DFT-r2SCAN predicts that tetragonal IrMg₄GeB₂ (space group I4/mcm, No. 140) has a cell volume V (Z = 4) of 469.1 Å³.
DFT-HSE06 predicts that monoclinic SrGeP₂O₈ (space group C2/m, No. 12) has a cell volume V of 296.0 Å³ and a number of formula units Z of 2.
DFT-HSE06 predicts that CdInAsS (space group R3m) has a cell volume V (hexagonal axes, Z = 3) of 325.0 Å³.
DFT-r2SCAN gives hexagonal Co₁₃Ti₃ (space group P-6m2, No. 187) (remark: doubtful) a cell volume V (16 atoms) of 182.5 Å³.
MACE-MPA-0 (machine-learned potential) gives Co2SiGe (space group Cm) a cell volume V (16 atoms) of 200.4 Å³ and a volume per atom of 12.53 Å³.
DFT-r2SCAN predicts that Au (space group Im-3m) has a cell volume V of 35.26 Å³, a number of atoms in the cell of 2 and a volume per atom of 17.63 Å³.
r²SCAN+U gives pyrochlore Mn₂Lu₂O₇ a cell volume V (88 atoms) of 944.2 Å³.
DFT (LDA) predicts that orthorhombic AlGaZnO₄ (space group Imma, No. 74) has a cell volume V of 271.4 Å³, a number of atoms in the cell of 28 and a volume per atom of 9.692 Å³.